First-principles data

| Compound | Symmetry | Case | Method | E(1+/0) - E$_{VBM}$ [eV] | Donor ionization energy (1+/0) [eV] | Acceptor ionization energy (0/1−) [eV] | E$_{CBM}$ - E(0/1−) [eV] |
|---|---|---|---|---|---|---|---|
| ordered W$_{0.5}$Mo$_{0.5}$S$_2$ | P$\bar{6}$m2, No. 187 | interstitial H atom | DD-RSH-CAM | 1.00 | 0.42 | 1.26 | 0.17 |